Simulation summary

According to r2SCAN meta-GGA, Cr5Mn6Al (space group Cmmm) has a net magnetic moment of 0.61 μB per atom. According to r2SCAN meta-GGA, Fe9Si (space group P4/mmm) (remark: the magnetic order is undecided) has a net magnetic moment of 2.28 μB per atom. At the GGA-PBEsol level, a LaCrOSe2(010) slab (space group C2/m) (slab thickness = 3.9 Å) shows a net magnetic moment of 0.60 μB per atom. Experiment gives unstrained Mn3Ge (D0_22, I4/mmm) a saturation moment per atom of 0.23 μB (298 K, composition Mn3.4Ge). At the rev-vdW-DF2 level, Mn3Ge (space group Pm-3n) (on the lattice of Mo3Ge) shows a net magnetic moment of 2.44 μB per atom. According to r2SCAN+rVV10, CsFeZrSe3 (space group P21/m) has a net magnetic moment of 0.00 μB per atom. At the r2SCAN+U level, NaCuMnGeO4 (space group Pc) (remark: the magnetic order is undecided) shows a net magnetic moment of 0.62 μB per atom. At the r2SCAN meta-GGA level, YbBi2O4Br (space group P4/mmm) shows a net magnetic moment of 0.00 μB per atom. At the WC level, CoPt2Pd (space group P4/mmm) (moments aligned ↑↑↓↓) shows a net magnetic moment of 0.00 μB per atom. Experimentally, BiFeO3 (perovskite) has a saturation moment per atom of 0.01 μB (in a saturating field, 5 K, weak ferromagnetism of canted antiferromagnet, epitaxial film, SQUID magnetometry). According to PBE+D3, rhombohedral bismuth ferrite (space group R3c) (remark: in its own antiferromagnetic order) has a net magnetic moment of 0.00 μB per atom. According to rVV10, CaFe4Sb12 (space group Im-3) has a net magnetic moment of 0.12 μB per atom. At the r2SCAN+rVV10 level, GeTe2 (space group I-42d) shows a net magnetic moment of 0.00 μB per atom. At the r2SCAN+rVV10 level, K4U3Se9 (space group P321) shows a net magnetic moment of 0.00 μB per atom. According to r2SCAN+U, RbNiO2 (space group I-42d) has a net magnetic moment of 0.00 μB per atom. According to LDA+SOC, Ti3Mg2 (space group R-3m) has a net magnetic moment of 0.36 μB per atom. At the r2SCAN meta-GGA level, Fe5RhIr6 (space group Cmmm) shows a net magnetic moment of 0.00 μB per atom. At the r2SCAN meta-GGA level, ScNbSi (space group Pnma) (remark: the magnetic order is undecided) shows a net magnetic moment of 0.19 μB per atom. According to r2SCAN meta-GGA, Cu2MnI4 (space group I-42m) (lattice fixed to that of Cu2CoI4) has a net magnetic moment of 0.00 μB per atom. At the r2SCAN meta-GGA level, Na4HgF7 (space group Cm) shows a net magnetic moment of 0.08 μB per atom. At the GGA-PBEsol level, a DyIr2Si2(100) slab (space group I4/mmm) (slab thickness = 4.0 Å) shows a net magnetic moment of 0.92 μB per atom. At the r2SCAN+rVV10 level, LaGeNbSe5 (space group P1) shows a net magnetic moment of 0.00 μB per atom. At the r2SCAN+rVV10 level, Nd4Al2O9 (space group P21/c) (remark: 4f moments left out) shows a net magnetic moment of 0.00 μB per atom. According to r2SCAN meta-GGA, ScZrTiReOs2 (space group P4mm) (remark: the magnetic order is undecided) has a net magnetic moment of 0.05 μB per atom. According to BLYP, HfTiRhAg3 (space group P4mm) has a net magnetic moment of 0.00 μB per atom. At the r2SCAN meta-GGA level, ScGaN2 (space group P63mc) shows a net magnetic moment of 0.00 μB per atom. According to r2SCAN meta-GGA, BaLaCuTiO6 (space group Pmma) has a net magnetic moment of 0.00 μB per atom. According to DFT-LDA, NbIrCoAl (space group F-43m) (remark: doubtful: the smearing may have much effect on the result) has a net magnetic moment of 0.40 μB per atom. At the r2SCAN+U level, ZrVO4 (space group C2/m) shows a net magnetic moment of 0.00 μB per atom. At the r2SCAN meta-GGA level, Nb5FeRu10B4 (space group P4/m) shows a net magnetic moment of 0.00 μB per atom. At the r2SCAN+U+rVV10 level, RbK2VBr6 (space group R3) shows a net magnetic moment of 0.20 μB per atom. At the r2SCAN+U level, BiNi2BP2O10 (space group P21/m) shows a net magnetic moment of 0.00 μB per atom. According to GGA-PBEsol, Co3Ga2Ge (space group Cmmm) (applied [100]–[001] shear of +2.4%) has a net magnetic moment of 0.24 μB per atom. At the r2SCAN meta-GGA level, TaMnPt6 (space group P4/mmm) shows a net magnetic moment of 0.62 μB per atom.